Calculated properties

According to r2SCAN+U, CoFeCrO4 (P4_1, #76) has a local magnetic moment on Co of 2.54 μB, a local magnetic moment on Fe of -3.74 μB and a local magnetic moment on Cr of 2.36 μB. According to r²SCAN, HfCoRhPt (Pmmm) has a local magnetic moment on Hf of -0.14 μB, a local magnetic moment on Co of 1.78 μB, a local magnetic moment on Rh of 0.28 μB and a local magnetic moment on Pt of 0.05 μB. At the r²SCAN level, FeNi6Ag (P4/mmm, #123) shows a local magnetic moment on Fe of 3.12 μB. According to r²SCAN, Li2CaGdF8 (I-4, #82) has a local magnetic moment on Gd of 6.77 μB. At the r2SCAN+rVV10 level, Na3Y2USe6 (C2/m, #12) shows a local magnetic moment on U of 2.68 μB. At the r²SCAN level, TiCoRhSn (F-43m, #216) shows a local magnetic moment on Ti of 0.09 μB, a local magnetic moment on Co of 1.65 μB and a local magnetic moment on Rh of 0.32 μB.